First-principles data

compound & space group & method & reflectance (450 nm) [%] & reflectance (550 nm) [%] & reflectance (633 nm) [%] & reflectance (650 nm) [%] \\
\hline
monoclinic AuGe$_{2}$Te$_{2}$ & C2/c & r²SCAN+rVV10 & 52 & 51 & 49 & 49 \\
orthorhombic Ca$_{4}$Au$_{3}$Si & Pmm2 & DFT (r2SCAN) & 35 & 49 & 53 & 53 \\
monoclinic MgRhSn$_{3}$ & C2/m & DFT (r2SCAN) & 59 & 59 & 60 & 60 \\
Sc2CSb & P63/mmc & DFT (r2SCAN) & 48 & 51 & 52 & 53 \\
Ca4Au3Ge & Pmm2 & DFT (r2SCAN) & 38 & 47 & 54 & 55 \\
monoclinic ZrAgZn$_{11}$ & C2/m & DFT (r2SCAN) & 59 & 55 & 57 & 57 \\
hexagonal Nb$_{3}$NiAl$_{3}$Si$_{2}$ & P-62m & DFT (r2SCAN) & 51 & 42 & 62 & 64 \\
Mg3Pd3Sn & Cmmm & DFT (r2SCAN) & 37 & 60 & 71 & 72 \\
orthorhombic Sr$_{2}$Mg$_{3}$In$_{4}$ & Cmce & DFT (r2SCAN) & 63 & 66 & 69 & 70 \\
Sc3ZnO & P63/m & DFT (r2SCAN) & 44 & 48 & 43 & 42 \\
cubic YPtCu$_{4}$ & F-43m & DFT (r2SCAN) & 55 & 42 & 53 & 53 \\
tetragonal NbRhPd$_{2}$ & P4/mmm & DFT (r2SCAN) & 65 & 65 & 64 & 64 \\